Calculated properties

[PBEsol] Tl4As3Bi (P-43m): volume of the unit cell = 261.8 Å³, number of atoms in the cell = 8
[WC] ScZnIn2 (P4/mmm): cell volume V = 79.29 Å³, number of formula units Z = 1, volume per atom = 19.82 Å³
[r2SCAN+D3(BJ)] rock-salt NaI: unit cell volume = 261.8 Å³, number of atoms in the cell = 8, volume per atom = 32.72 Å³
[MACE-MPA-0+D3(BJ) (machine-learned potential)] ScInO3 (R32): conventional cell volume (hexagonal axes) = 372.4 Å³, number of atoms in the cell = 30
[HSE06+D3] gaspéite (NiCO3) (remark: D3 may have made this false): conventional cell volume (hexagonal axes, Z = 6) = 266.1 Å³
[SevenNet-l3i5 (machine-learned potential)] ZrVC (R3m): unit cell volume (hexagonal axes, 9 atoms) = 125.7 Å³
[PBEsol] YGaSe2 (R-3m): unit-cell volume (hexagonal axes) = 299.9 Å³, number of formula units Z = 3
[r²SCAN] BaSrPBr (R3m): unit cell volume (hexagonal axes) = 416.7 Å³, number of atoms in the cell = 12
[HSE06] TaNb3Mo4 (Pmmm): conventional cell volume = 131.6 Å³, number of atoms in the cell = 8
[r²SCAN] MgHg2CdS4 (P-4m2): unit-cell volume = 399.7 Å³, number of formula units Z = 2
[PBEsol] PaCuGe (P63/mmc): conventional cell volume (Z = 2) = 110.7 Å³
[r²SCAN] Pt6Zn2B (Fm-3m): cell volume V (36 atoms) = 515.9 Å³, volume per atom = 14.33 Å³